Simulation summary

r2SCAN+rVV10 gives non-crystalline As–S (39 at.% As and 61 at.% S) (remark: a learned potential made the glass; this method failed its lab check; its conductivities tend to be low) an AF thermal conductivity at 600 K of 0.191 W/mK.
r2SCAN+rVV10 predicts that non-crystalline Ge–Te–Se (27 at.% Ge, 38 at.% Te and 35 at.% Se) (remark: a learned potential made the glass; this method failed its lab check; its conductivities tend to be low) has an AF thermal conductivity at 600 K of 0.128 W/mK.